First-principles data

crystal	space group	system	method	result
CaO$_{2}$	Immm	ε$_{biax}$ = -0.75% in the (100) plane	PBEsol	lowest zone-center optical phonon frequency (negative if imaginary) 220.8 1/cm; orientation-averaged phonon thermal conductivity at 300 K 12.64 W/(m K); average κ$_{L}$ at 300 K (isotopically pure) 12.75 W/(m K)
YScAl4	F-43m	-	r2SCAN	lowest zone-center optical phonon frequency (negative if imaginary) 186.1 1/cm